Computed values

compound	symmetry	theory	unit-cell volume (8 atoms) [Å³]
LaAgBi2	P4/nmm	r2SCAN+SOC	228.6